We ran MACE-MPA-0 (machine-learned potential) on Ba₂NbSnO₆ (P4/mmm) and found that its cell volume V (10 atoms) is 147.7 Å³. When Lu₈CoIn₃ (P6₃mc) is calculated with r2SCAN meta-GGA, the cell volume V is 598.8 Å³, the number of atoms in the cell is 24 and the volume per atom is 24.95 Å³.